Simulation summary

At the r2SCAN meta-GGA level, Pr₃NbO₇ [Cmcm] shows an electrons per atom (filled shells, Pr 5d) of 1.2, a band centre from the valence band top (filled shells, Pr 5d) of -2.27 eV, an electrons per atom (filled shells, Nb 4d) of 2.5, a band centre from the valence band top (filled shells, Nb 4d) of -3.67 eV, an electrons per atom (filled shells, O 2p) of 4.9 and a band centre from the valence band top (filled shells, O 2p) of -1.84 eV.
According to r2SCAN meta-GGA, ScRuAs [P6̄2m] has an electrons per atom (filled shells, As 4p) of 3.7 and a band centre from the Fermi level (filled shells, As 4p) of -4.58 eV.